First-principles data

Within optB88-vdW, TiLi2Al (space group Fm-3m) is found to have a C44 of 72.34 GPa, a ν (Hill average) of 0.194, a polycrystalline longitudinal sound velocity of 6.901 km/s, a v_t (polycrystal) of 4.253 km/s and a Debye temperature derived from elastic moduli of 569.7 K. Ta2VN3 (tantalum vanadium nitride) (space group P-6m2) was studied in PBEsol, where its C44 equals 248.1 GPa, its ν (Hill average) equals 0.210, its polycrystalline longitudinal sound velocity equals 7.392 km/s, its v_t (polycrystal) equals 4.478 km/s and its Debye temperature derived from elastic moduli equals 685.1 K. Within SevenNet-l3i5 (machine-learned potential), BGaP2 (space group P3m1) is found to have a C44 of 49.34 GPa, a ν (Hill average) of 0.298, a Vickers hardness (empirical model) of 6.702 GPa, a polycrystalline longitudinal sound velocity of 6.435 km/s, a v_t (polycrystal) of 3.454 km/s and a Debye temperature derived from elastic moduli of 456.6 K. intermetallic TiCuAl2 (space group P4/mmm) was studied in PET-MAD-S 1.6 (machine-learned potential), where its C44 equals 113.1 GPa, its ν (Hill average) equals 0.256, its polycrystalline longitudinal sound velocity equals 6.636 km/s, its v_t (polycrystal) equals 3.801 km/s and its Debye temperature derived from elastic moduli equals 517.0 K.